First-principles data

1. Li4CeNp3S8 [R-3m, No. 166]: r²SCAN magnetic moment 11.00 μB/formula unit